Computed values

We ran r2SCAN+rVV10 on SiSF8 (R3) and found that its volume of the unit cell (hexagonal axes, 30 atoms) is 425.1 Å³.

When InVO4 (Cmcm) is calculated with vdW-DF2, the volume of the unit cell (24 atoms) is 351.6 Å³.

We ran r2SCAN+U on orthorhombic Mn ferrite (Imma) and found that its volume of the unit cell is 306.9 Å³, its number of atoms in the cell is 28 and its volume per atom is 10.96 Å³.

When GaAl2BAs4 (Pmm2) is calculated with BEEF-vdW, the volume of the unit cell is 169.6 Å³ and the number of formula units Z is 1.